Simulation summary

| Compound | Symmetry | Functional | Result |
|---|---|---|---|
| Ga3AlO6 | R3, no. 146 | PBE+D3 | volume of the unit cell (hexagonal axes) 290.3 Å³; number of atoms in the cell 30 |
| CeNiGe | P63/mmc, no. 194 | DFT-r2SCAN | volume of the unit cell (Z = 2) 115.6 Å³ |
| BaSrYSbO6 | F-43m, no. 216 | r²SCAN+rVV10 | volume of the unit cell 581.6 Å³; number of atoms in the cell 40; volume per atom 14.54 Å³ |
| CaPtP | Pmc21, no. 26 | DFT-HSE06 | volume of the unit cell (12 atoms) 236.7 Å³ |
| wolframite-type NiMoO4 | - | r²SCAN+U | volume of the unit cell (Z = 2) 127.6 Å³ |
| LaNi2Zn2 | I4/mmm, no. 139 | DFT-r2SCAN | volume of the unit cell (10 atoms) 169.4 Å³; volume per atom 16.94 Å³ |
| PdAuAg2 | P-3m1 | DFT (LDA) | volume of the unit cell (4 atoms) 75.03 Å³; volume per atom 18.76 Å³ |
| Pb2ZrTiO6 | P4mm | DFT-PBEsol | volume of the unit cell (10 atoms) 134.2 Å³ |
| In2GaAl2As5 | I-4m2, no. 119 | OFR2 | volume of the unit cell 493.4 Å³; number of atoms in the cell 20 |
| HfTaCSi | R3m, no. 160 | PET-MAD-S 1.6 (machine-learned potential) | volume of the unit cell (hexagonal axes) 174.7 Å³; number of atoms in the cell 12 |
| BaTeI | Immm, no. 71 | DFT-r2SCAN | volume of the unit cell 537.0 Å³; number of atoms in the cell 12 |
| Y2Cu2Ag | Cmmm, no. 65 | DFT-r2SCAN | volume of the unit cell (Z = 2) 203.7 Å³; volume per atom 20.37 Å³ |
| In2Ga2P3Sb | Pm, no. 6 | DFT-PBE | volume of the unit cell (8 atoms) 205.4 Å³ |
| BaSrPuN3 | C2/c, no. 15 | DFT-r2SCAN | volume of the unit cell (24 atoms) 472.3 Å³ |
| SnTaS2 | P63/mmc, no. 194 | DFT-r2SCAN | volume of the unit cell (Z = 2) 168.2 Å³ |
| NaCa2Zn4N4F | P21/m | DFT-r2SCAN | volume of the unit cell (Z = 2) 301.0 Å³; volume per atom 12.54 Å³ |
| SbB4N5 | I-4, no. 82 | GFN1-xTB (tight binding) | volume of the unit cell 147.5 Å³; number of formula units Z 2 |
| HfTi3Si2C6 | P3m1, no. 156 | optB88-vdW | volume of the unit cell 151.8 Å³; number of atoms in the cell 12; volume per atom 12.65 Å³ |
| SnMoO4 | I41/a | DFT-r2SCAN | volume of the unit cell (24 atoms) 340.8 Å³ |
| Ba2InGaBi2 | Pm, no. 6 | DFT-PBEsol | volume of the unit cell 205.9 Å³; number of formula units Z 1 |
| C18H18Br2N2O2 | P-1, no. 2 | r²SCAN+rVV10 | volume of the unit cell 416.6 Å³; number of formula units Z 1 |
| Cd5S4Se | I4/m, no. 87 | DFT-PBEsol | volume of the unit cell (20 atoms) 402.2 Å³ |
| NiPd5InSn | Amm2, no. 38 | DFT-r2SCAN | volume of the unit cell 248.9 Å³; number of atoms in the cell 16; volume per atom 15.56 Å³ |
| CsTe2O6 | Fd-3m, no. 227 | MACE-MPA-0 (machine-learned potential) | volume of the unit cell (Z = 8) 1178 Å³ |
| Hf2AlSi2 | Immm, no. 71 | DFT-r2SCAN | volume of the unit cell 165.9 Å³; number of atoms in the cell 10 |
| MgCdSn2Sb4 | I-4, no. 82 | DFT-PBEsol | volume of the unit cell 549.6 Å³; number of formula units Z 2; volume per atom 34.35 Å³ |
| Mo2N | P-31m, no. 162 | PET-OMat-S (machine-learned potential) | volume of the unit cell (Z = 3) 110.8 Å³; volume per atom 12.31 Å³ |
| CaTa2O6 | P4/mmm | DFT-PBEsol | volume of the unit cell (9 atoms) 120.4 Å³ |
| HgSiSbAs | I212121, no. 24 | DFT-PBEsol | volume of the unit cell (16 atoms) 429.2 Å³ |
| Cs2NaNbSe4 | I-42m, no. 121 | MACE-MPA-0+D3(BJ) (machine-learned potential) | volume of the unit cell (Z = 2) 542.8 Å³ |
| Pd5GaP | P4/mmm, no. 123 | DFT-PBEsol | volume of the unit cell (7 atoms) 101.2 Å³ |
| Ba2AgAuAs2 | P-6m2, no. 187 | MACE-MPA-0 (machine-learned potential) | volume of the unit cell 169.3 Å³; number of atoms in the cell 6; volume per atom 28.21 Å³ |